Computed values

Task: estimate the r2SCAN+rVV10 result for Sr6NiRh (C2/m).
Answer: magnetic moment at the Ni site -0.09 Bohr magnetons and magnetic moment at the Rh site 0.06 Bohr magnetons

Q: What does r2SCAN give for the (1 1 0) surface of Li4Ba3As4 (Immm)?
A: The surface ionization potential is 2.5 eV.

Task: estimate the r2SCAN+U result for ZnMn3F8 (C222) (at 300 K).
Answer: lattice thermal conductivity 3.0 W/m·K, lattice contribution to thermal conductivity in the isotopically pure limit 3.0 W/m·K, lattice thermal conductivity at a grain size of 100 nm 2.6 W/m·K, lattice contribution to the thermal diffusivity 1.2 mm²/s, C_V/V 2.49 MJ/(m³ K) and heat-capacity-weighted anharmonic phonon linewidth as a percentage of frequency 4.6

Task: estimate the HSE06 result for the Al–vacancy complex (Al_Zn–v_Se) in zinc blende ZnSe (F-43m) (remark: the host may rearrange around Al_Zn–v_Se(-1); shallow levels aren't counted).
Answer: minimum stable defect charge q -1 e

Q: What does r2SCAN give for Sc2Ir2O7 (Fd-3m)?
A: The ħω_p is 1.56 eV, the root-mean-square Fermi velocity is 2.02 ×10⁵ m/s, the figure of merit ρ_0λ is 42.7 ×10⁻¹⁶ Ω m² and the current spin polarisation P is -100 %.

Task: estimate the r2SCAN result for Y4Rh2InGe4 (C2/m).
Answer: average net Bader charge per Y atom 1.62 e, average net Bader charge per Rh atom -0.99 e, average net Bader charge per In atom -0.65 e and average net Bader charge per Ge atom -0.96 e

Task: estimate the PBEsol result for the (1 0 0) surface of YPt4Zn (F-43m).
Answer: vacuum work function 5.0 eV

Task: estimate the r2SCAN result for NdNiGe2 (Cmcm).
Answer: formation energy per atom -0.8 eV atom⁻¹

Q: What does MS2 give for Fe2Rh3Ge (P-3m1) (remark: doubtful: it includes the strain energy of another functional's geometry)?
A: The formation energy per atom is -0.3 eV atom⁻¹.

Q: What does HSE06 give for BaSnS2 (P2_1/c)?
A: The formation energy per atom is -1.4 eV atom⁻¹.

Task: estimate the r2SCAN+rVV10 with HSE06 band edges result for a missing Ge atom in chalcopyrite MgGeSb2 (remark: further charges may be stable).
Answer: (-2/0) CTL above the VBM 0.65 eV and (-2/0) CTL below the CBM 0.35 eV

Q: What does r2SCAN+rVV10 give for In3(BF4)F2 (Cmcm)?
A: The c-axis hole effective mass is 0.45 m_0, the hole effective mass along the a axis is 1.7 m_0 and the b-axis hole effective mass is 4.5 m_0.

Q: What does r2SCAN give for LaRuGa4 (Cmcm)?
A: The ħω_p is 3.69 eV, the root-mean-square Fermi velocity is 4.77 ×10⁵ m/s, the figure of merit ρ_0λ is 18.7 ×10⁻¹⁶ Ω m², the plasma frequency along the direction where it is lowest is 2.46 eV, the plasma frequency along the direction where it is highest is 4.91 eV and the electrical resistivity times electron mean free path (ρ·λ) for transport along the best axis is 10.5 ×10⁻¹⁶ Ω m².

Task: estimate the r2SCAN result for ScZrAg6 (Pmm2).
Answer: average volume per atom 18 Å^3/atom

Q: What does r2SCAN give for CaCu2 (Imma)?
A: The closest Cu–Cu contact distance is 2.49 Å and the Ca–Cu nearest-neighbor distance is 2.95 Å.

Task: estimate the r2SCAN result for Cu6RhF12 (R-3).
Answer: μ_0M_s 0.16 T and P(E_F) -100 %